1. monoclinic YAu2Te3 (C2/m, no. 12): r2SCAN+rVV10 Y 4d contribution to N(EF) in states per eV per Y atom 0.23, Au 5d contribution to N(EF) in states per eV per Au atom 0.20, Te 5s contribution to N(EF) in states per eV per Te atom 0.008, Te 5p contribution to N(EF) in states per eV per Te atom 0.55
2. orthorhombic Au3Zn2 (Fdd2, no. 43): r²SCAN Au 5d contribution to N(EF) in states per eV per Au atom 0.054, Zn 3d contribution to N(EF) in states per eV per Zn atom 0.004
3. Ba4NiGa3 (Pmm2): r²SCAN Ba 5d contribution to N(EF) in states per eV per Ba atom 0.83, Ni 3d contribution to N(EF) in states per eV per Ni atom 0.48, Ga 4s contribution to N(EF) in states per eV per Ga atom 0.015, Ga 4p contribution to N(EF) in states per eV per Ga atom 0.50
4. Ba4SiTeI2 (P2/m): r2SCAN+rVV10 Ba 5d contribution to N(EF) in states per eV per Ba atom 0.044, Si 3p contribution to N(EF) in states per eV per Si atom 0.20, Te 5s contribution to N(EF) in states per eV per Te atom 0.00, Te 5p contribution to N(EF) in states per eV per Te atom 0.00, I 5p contribution to N(EF) in states per eV per I atom 0.002
5. monoclinic La5AuS4 (C2/m, no. 12): r2SCAN+rVV10 La 5d contribution to N(EF) in states per eV per La atom 0.97, La 4f contribution to N(EF) in states per eV per La atom 0.16, Au 5d contribution to N(EF) in states per eV per Au atom 0.085, S 3p contribution to N(EF) in states per eV per S atom 0.086
6. cubic Zr4As3 (I-43d, no. 220): r²SCAN Zr 4d contribution to N(EF) in states per eV per Zr atom 0.90, As 4s contribution to N(EF) in states per eV per As atom 0.011, As 4p contribution to N(EF) in states per eV per As atom 0.13
7. monoclinic La3Mg7Ag4 (C2/m, no. 12): r²SCAN La 5d contribution to N(EF) in states per eV per La atom 1.64, La 4f contribution to N(EF) in states per eV per La atom 0.13, Ag 4d contribution to N(EF) in states per eV per Ag atom 0.041
8. orthorhombic LaMoFe11 (Imm2, no. 44): r²SCAN La 5d contribution to N(EF) in states per eV per La atom 0.45, La 4f contribution to N(EF) in states per eV per La atom 0.062, Mo 4d contribution to N(EF) in states per eV per Mo atom 1.41, Fe 3d contribution to N(EF) in states per eV per Fe atom 0.47
9. tetragonal La4CuAg (P4/mmm, no. 123): r²SCAN La 5d contribution to N(EF) in states per eV per La atom 1.08, La 4f contribution to N(EF) in states per eV per La atom 0.11, Cu 3d contribution to N(EF) in states per eV per Cu atom 0.14, Ag 4d contribution to N(EF) in states per eV per Ag atom 0.072
10. orthorhombic CaPdAs (Pnma, no. 62): r²SCAN Ca 3d contribution to N(EF) in states per eV per Ca atom 0.27, Pd 4d contribution to N(EF) in states per eV per Pd atom 0.43, As 4s contribution to N(EF) in states per eV per As atom 0.026, As 4p contribution to N(EF) in states per eV per As atom 0.60
11. hexagonal ScPtSn (P-62m, no. 189): r²SCAN Sc 3d contribution to N(EF) in states per eV per Sc atom 0.42, Pt 5d contribution to N(EF) in states per eV per Pt atom 0.13, Sn 5s contribution to N(EF) in states per eV per Sn atom 0.025, Sn 5p contribution to N(EF) in states per eV per Sn atom 0.23
12. orthorhombic Ag7Zn2Ga2 (Imm2, no. 44): r²SCAN Ag 4d contribution to N(EF) in states per eV per Ag atom 0.049, Zn 3d contribution to N(EF) in states per eV per Zn atom 0.005, Ga 4s contribution to N(EF) in states per eV per Ga atom 0.094, Ga 4p contribution to N(EF) in states per eV per Ga atom 0.53
13. monoclinic Sr3AuI3 (P21/m, no. 11): r2SCAN+rVV10 Sr 4d contribution to N(EF) in states per eV per Sr atom 0.18, Au 5d contribution to N(EF) in states per eV per Au atom 0.006, I 5p contribution to N(EF) in states per eV per I atom 0.016
14. C49 hafnium disilicide (Cmcm, no. 63): r²SCAN Hf 5d contribution to N(EF) in states per eV per Hf atom 0.35, Si 3p contribution to N(EF) in states per eV per Si atom 0.11
15. Nb3V4Sn2 (P-3m1): r²SCAN Nb 4d contribution to N(EF) in states per eV per Nb atom 0.47, V 3d contribution to N(EF) in states per eV per V atom 0.53, Sn 5s contribution to N(EF) in states per eV per Sn atom 0.013, Sn 5p contribution to N(EF) in states per eV per Sn atom 0.062
16. orthorhombic Mg3Ga4 (Immm, no. 71): r²SCAN Ga 4s contribution to N(EF) in states per eV per Ga atom 0.099, Ga 4p contribution to N(EF) in states per eV per Ga atom 0.36